With r²SCAN, we obtain for CsCl-type LuHg a ħω_p of 5.56 eV, an rms Fermi velocity ⟨v_F²⟩^(1/2) of 7.32 ×10⁵ m/s and an electrical resistivity times electron MFP of 11.9 ×10⁻¹⁶ Ω m².
Calculations on La2 Pt1 Si3 in Fmmm, #69 with r²SCAN yield a ħω_p of 2.76 eV, an rms Fermi velocity ⟨v_F²⟩^(1/2) of 3.12 ×10⁵ m/s, an electrical resistivity times electron MFP of 22.4 ×10⁻¹⁶ Ω m², a minimum plasma frequency of 2.56 eV, a plasma frequency along the direction where it is highest of 2.96 eV and an electrical resistivity times electron mean free path (ρ·λ) for transport along the best axis of 21.3 ×10⁻¹⁶ Ω m².
With r²SCAN, we obtain for Ir1 Pd1 Pt1 in P3m1, #156 a ħω_p of 6.91 eV, an rms Fermi velocity ⟨v_F²⟩^(1/2) of 4.20 ×10⁵ m/s, an electrical resistivity times electron MFP of 4.97 ×10⁻¹⁶ Ω m², a minimum plasma frequency of 6.32 eV, a plasma frequency along the direction where it is highest of 7.19 eV and an electrical resistivity times electron mean free path (ρ·λ) for transport along the best axis of 4.83 ×10⁻¹⁶ Ω m².
Calculations on Co3 Ni1 P4 in Pm, #6 with r²SCAN yield a ħω_p of 2.95 eV, an rms Fermi velocity ⟨v_F²⟩^(1/2) of 2.92 ×10⁵ m/s, an electrical resistivity times electron MFP of 17.9 ×10⁻¹⁶ Ω m², a minimum plasma frequency of 2.58 eV, a plasma frequency along the direction where it is highest of 3.17 eV and an electrical resistivity times electron mean free path (ρ·λ) for transport along the best axis of 16.2 ×10⁻¹⁶ Ω m².
Calculations on Al3 Ca3 Ni1 Sn2 in P-62m, #189 with r²SCAN yield a ħω_p of 3.30 eV, an rms Fermi velocity ⟨v_F²⟩^(1/2) of 5.48 ×10⁵ m/s, an electrical resistivity times electron MFP of 26.8 ×10⁻¹⁶ Ω m², a minimum plasma frequency of 2.93 eV, a plasma frequency along the direction where it is highest of 3.47 eV and an electrical resistivity times electron mean free path (ρ·λ) for transport along the best axis of 25.3 ×10⁻¹⁶ Ω m².
With r²SCAN, we obtain for Au3 Ga1 Sn2 in I4/mmm, #139 a ħω_p of 9.05 eV, an rms Fermi velocity ⟨v_F²⟩^(1/2) of 13.2 ×10⁵ m/s, an electrical resistivity times electron MFP of 8.32 ×10⁻¹⁶ Ω m², a minimum plasma frequency of 8.85 eV, a plasma frequency along the direction where it is highest of 9.44 eV and an electrical resistivity times electron mean free path (ρ·λ) for transport along the best axis of 7.80 ×10⁻¹⁶ Ω m².
Calculations on Co1 Cu3 Ge4 La2 in P-4m2, #115 with r²SCAN yield a ħω_p of 3.11 eV, an rms Fermi velocity ⟨v_F²⟩^(1/2) of 4.11 ×10⁵ m/s, an electrical resistivity times electron MFP of 23.1 ×10⁻¹⁶ Ω m², a minimum plasma frequency of 2.73 eV, a plasma frequency along the direction where it is highest of 3.28 eV and an electrical resistivity times electron mean free path (ρ·λ) for transport along the best axis of 21.6 ×10⁻¹⁶ Ω m².
Calculations on Ca2 Co1 Ir3 in R-3m, #166 with r²SCAN yield a ħω_p of 4.03 eV, an rms Fermi velocity ⟨v_F²⟩^(1/2) of 3.82 ×10⁵ m/s, an electrical resistivity times electron MFP of 13.1 ×10⁻¹⁶ Ω m², a minimum plasma frequency of 3.39 eV, a plasma frequency along the direction where it is highest of 4.31 eV and an electrical resistivity times electron mean free path (ρ·λ) for transport along the best axis of 12.0 ×10⁻¹⁶ Ω m².
With r²SCAN, we obtain for SrLaMgZn in F-43m a ħω_p of 3.87 eV, an rms Fermi velocity ⟨v_F²⟩^(1/2) of 4.96 ×10⁵ m/s and an electrical resistivity times electron MFP of 16.9 ×10⁻¹⁶ Ω m².
Calculations on Cd3 F12 Li1 Rb4 in Im-3m, #229 with r²SCAN yield a ħω_p of 1.17 eV, an rms Fermi velocity ⟨v_F²⟩^(1/2) of 1.75 ×10⁵ m/s, an electrical resistivity times electron MFP of 66.7 ×10⁻¹⁶ Ω m² and a transport spin polarization of -100 %.
With r2SCAN+rVV10, we obtain for P1 S2 Ti2 in R-3m, #166 a ħω_p of 3.30 eV, an rms Fermi velocity ⟨v_F²⟩^(1/2) of 3.94 ×10⁵ m/s, an electrical resistivity times electron MFP of 18.8 ×10⁻¹⁶ Ω m², a minimum plasma frequency of 1.52 eV, a plasma frequency along the direction where it is highest of 3.89 eV and an electrical resistivity times electron mean free path (ρ·λ) for transport along the best axis of 13.7 ×10⁻¹⁶ Ω m².
Calculations on In1 La4 Ru1 in F-43m, #216 with r²SCAN yield a ħω_p of 1.59 eV, an rms Fermi velocity ⟨v_F²⟩^(1/2) of 2.07 ×10⁵ m/s and an electrical resistivity times electron MFP of 42.9 ×10⁻¹⁶ Ω m².
Calculations on Ca1 Ga2 Pt2 Ti1 in P-3m1, #164 with r²SCAN yield a ħω_p of 4.43 eV, an rms Fermi velocity ⟨v_F²⟩^(1/2) of 5.12 ×10⁵ m/s, an electrical resistivity times electron MFP of 14.2 ×10⁻¹⁶ Ω m², a minimum plasma frequency of 3.82 eV, a plasma frequency along the direction where it is highest of 4.71 eV and an electrical resistivity times electron mean free path (ρ·λ) for transport along the best axis of 13.4 ×10⁻¹⁶ Ω m².
With r²SCAN, we obtain for Ir1 Si2 Ti8 in C2/m, #12 a ħω_p of 2.09 eV, an rms Fermi velocity ⟨v_F²⟩^(1/2) of 1.61 ×10⁵ m/s, an electrical resistivity times electron MFP of 20.7 ×10⁻¹⁶ Ω m², a minimum plasma frequency of 1.88 eV, a plasma frequency along the direction where it is highest of 2.20 eV and an electrical resistivity times electron mean free path (ρ·λ) for transport along the best axis of 18.6 ×10⁻¹⁶ Ω m².
Calculations on Ga2 La3 in C2/c, #15 with r²SCAN yield a ħω_p of 1.98 eV, an rms Fermi velocity ⟨v_F²⟩^(1/2) of 2.81 ×10⁵ m/s, an electrical resistivity times electron MFP of 37.9 ×10⁻¹⁶ Ω m², a minimum plasma frequency of 1.53 eV, a plasma frequency along the direction where it is highest of 2.47 eV and an electrical resistivity times electron mean free path (ρ·λ) for transport along the best axis of 26.1 ×10⁻¹⁶ Ω m².
With r²SCAN, we obtain for Ce2 H1 N2 in P-3m1, #164 a ħω_p of 0.59 eV, an rms Fermi velocity ⟨v_F²⟩^(1/2) of 0.45 ×10⁵ m/s, an electrical resistivity times electron MFP of 74.9 ×10⁻¹⁶ Ω m², a minimum plasma frequency of 0.43 eV, a plasma frequency along the direction where it is highest of 0.65 eV and an electrical resistivity times electron mean free path (ρ·λ) for transport along the best axis of 65.3 ×10⁻¹⁶ Ω m².
With r²SCAN, we obtain for C1 Co4 Mn2 Sn2 in I4/mmm, #139 a ħω_p of 2.57 eV, an rms Fermi velocity ⟨v_F²⟩^(1/2) of 2.42 ×10⁵ m/s, an electrical resistivity times electron MFP of 20.7 ×10⁻¹⁶ Ω m², a minimum plasma frequency of 2.20 eV, a plasma frequency along the direction where it is highest of 2.74 eV and an electrical resistivity times electron mean free path (ρ·λ) for transport along the best axis of 19.3 ×10⁻¹⁶ Ω m².
With r²SCAN, we obtain for Au1 Cu1 P2 Sr2 in P-6m2, #187 a ħω_p of 1.13 eV, an rms Fermi velocity ⟨v_F²⟩^(1/2) of 3.14 ×10⁵ m/s, an electrical resistivity times electron MFP of 143 ×10⁻¹⁶ Ω m², a minimum plasma frequency of 0.38 eV, a plasma frequency along the direction where it is highest of 1.36 eV and an electrical resistivity times electron mean free path (ρ·λ) for transport along the best axis of 103 ×10⁻¹⁶ Ω m².
With r2SCAN+U, we obtain for Cu1 O3 Rh1 in Cmmm, #65 a ħω_p of 1.65 eV, an rms Fermi velocity ⟨v_F²⟩^(1/2) of 1.43 ×10⁵ m/s, an electrical resistivity times electron MFP of 28.5 ×10⁻¹⁶ Ω m², a minimum plasma frequency of 1.16 eV, a plasma frequency along the direction where it is highest of 2.05 eV and an electrical resistivity times electron mean free path (ρ·λ) for transport along the best axis of 19.5 ×10⁻¹⁶ Ω m².
Calculations on Hf1 N4 Sc5 in C2/m, #12 with r²SCAN yield a ħω_p of 2.68 eV, an rms Fermi velocity ⟨v_F²⟩^(1/2) of 3.55 ×10⁵ m/s, an electrical resistivity times electron MFP of 26.1 ×10⁻¹⁶ Ω m², a minimum plasma frequency of 1.90 eV, a plasma frequency along the direction where it is highest of 3.58 eV and an electrical resistivity times electron mean free path (ρ·λ) for transport along the best axis of 14.8 ×10⁻¹⁶ Ω m².
With r2SCAN+rVV10, we obtain for As4 Ba3 Ca2 in C2/m, #12 a ħω_p of 0.29 eV, an rms Fermi velocity ⟨v_F²⟩^(1/2) of 2.05 ×10⁵ m/s, a minimum plasma frequency of 0.10 eV, a plasma frequency along the direction where it is highest of 0.40 eV and an electrical resistivity times electron mean free path (ρ·λ) for transport along the best axis of 797 ×10⁻¹⁶ Ω m².
Calculations on As3 La6 Sb2 Se1 in C2/m, #12 with r2SCAN+rVV10 yield a ħω_p of 2.68 eV, an rms Fermi velocity ⟨v_F²⟩^(1/2) of 6.19 ×10⁵ m/s, an electrical resistivity times electron MFP of 43.1 ×10⁻¹⁶ Ω m², a minimum plasma frequency of 2.51 eV, a plasma frequency along the direction where it is highest of 2.80 eV and an electrical resistivity times electron mean free path (ρ·λ) for transport along the best axis of 38.9 ×10⁻¹⁶ Ω m².
With r²SCAN, we obtain for Mg2MnGa3 in Cmcm a ħω_p of 3.71 eV, an rms Fermi velocity ⟨v_F²⟩^(1/2) of 5.21 ×10⁵ m/s, an electrical resistivity times electron MFP of 20.3 ×10⁻¹⁶ Ω m², a minimum plasma frequency of 2.63 eV, a plasma frequency along the direction where it is highest of 4.44 eV and an electrical resistivity times electron mean free path (ρ·λ) for transport along the best axis of 14.9 ×10⁻¹⁶ Ω m².
Calculations on Ir2 Ta3 Ti3 in R32, #155 with r²SCAN yield a ħω_p of 3.54 eV, an rms Fermi velocity ⟨v_F²⟩^(1/2) of 3.66 ×10⁵ m/s, an electrical resistivity times electron MFP of 15.4 ×10⁻¹⁶ Ω m², a minimum plasma frequency of 3.51 eV, a plasma frequency along the direction where it is highest of 3.61 eV and an electrical resistivity times electron mean free path (ρ·λ) for transport along the best axis of 14.6 ×10⁻¹⁶ Ω m².